DFT results

AgPb$_2$BiSe$_4$ (Cmmm) by r2SCAN+rVV10 -> net magnetization 0.0 μB per atom
Ca2LaPt (Pnma) by PBE -> net magnetization 0.0 μB per atom